Calculated properties

Within r²SCAN, InSb (Cmcm) (+3.6% biaxial strain in the (010) plane) (remark: doubtful: the k-mesh, or the interpolation on it, may be too coarse) is found to have a min. Sb–1NN distance of 2.869 angstrom.